Calculated properties

## orthorhombic ZrTiTa2Mo6 (Amm2, orthorhombic)
HISS results
remark: doubtful: it includes the strain energy of another functional's geometry
mixing energy relative to TiTaMo3 and ZrTaMo3 in the Fmm2 structure: 4.024 meV per atom